Ca<sub>5</sub>Pd<sub>2</sub>Pt [I4/mcm, no. 140] was studied in r2SCAN, where its electrons outside the atoms per formula unit equals 0.05.
K8At3Br4 [C2/m] was studied in r2SCAN+rVV10, where its electrons outside the atoms per formula unit equals 0.51.
Co<sub>6</sub>InY<sub>12</sub> [Im-3, no. 204] was studied in r2SCAN, where its electrons outside the atoms per formula unit equals 1.35.
Within r2SCAN, Al<sub>3</sub>FeSc<sub>12</sub> [Cmmm, no. 65] is found to have an electrons outside the atoms per formula unit of 1.58.
Within r2SCAN, Y7Pd2S2 [Imm2] is found to have an electrons outside the atoms per formula unit of 0.35.
Within r2SCAN, Tm6Zn23 [Fm-3m] is found to have an electrons outside the atoms per formula unit of 0.17.
FeLa<sub>4</sub>Mg [F-43m, no. 216] was studied in r2SCAN, where its electrons outside the atoms per formula unit equals 0.08.